DFT results

crystal & space group & case & method & remark & result \\
\hline
(NH4)2MoS4 & Pnma & - & r2SCAN+rVV10 & - & Vzz at the Mo nucleus -0.72 ×10²¹ V/m²; quadrupole asymmetry parameter for molybdenum 0.05; modulus of the molybdenum nuclear quadrupole coupling e²Qq/h 0.384 MHz; highest-frequency Mo NQR line 0.115 MHz \\
FeCo7 & Fmmm & - & DFT (r2SCAN) & - & C44 154 GPa; C55 38.2 GPa; C66 152 GPa \\
BaBe5P4 & P-1 & - & DFT (r2SCAN) & - & crystal density 3.27 g/cm^3; atomisation energy per atom 4.02 eV/atom \\
KHgPaCl6 & P-31c & - & r2SCAN+rVV10 & - & volume 35.6 Å3/atom \\
Mg2Cu3P & R-3m & on the lattice of Mg2Cu3As & hybrid DFT (HSE06) & without LO-TO splitting & highest-frequency Γ mode without LO–TO splitting 266 1/cm \\
PbMn2O6 & P-31m & - & r2SCAN+U & - & volume 10.7 Å3/atom \\
In2SnTe2 & C2/m & - & r2SCAN+rVV10 & - & volume 32.9 Å3/atom \\
CrB(010) grown on ZnSe(110) & - & - & r2SCAN+rVV10 & - & minimum distance across the interface d_min 2.17 Å; interface dipole barrier -0.250 eV \\
Ni3Pd2 & R-3m & (10-11)-oriented surface, Ni termination above Pd, Ni and Pd & DFT (r2SCAN) & - & work function 4.67 eV \\
Y2B5 & C2/c & - & DFT (r2SCAN) & - & C46 -31.6 GPa \\
SmPd2Ge2 & I4/mmm & - & DFT (r2SCAN) & metallic, and in good metals electrons carry most of the heat & electronic contribution to the thermal conductivity at room temperature (Wiedemann–Franz law) 36 W/(m K); B/G ratio 2.79; speed of sound (longitudinal) 4.45 km s⁻¹; transverse elastic wave velocity vt 2.19 km s⁻¹; mean sound velocity vm 2.46 km s⁻¹; ΘD 277 K; minimum lattice thermal conductivity κ_min 0.70 W/(m K) \\
MgCO3 & P321 & - & DFT (r2SCAN) & - & electron Fröhlich coupling constant 3.44; stabilisation energy of the electron polaron 272 meV; conduction-band polaron mass 2.4 m_0; Fröhlich coupling constant α for holes 6.97; average ħω_LO 76 meV \\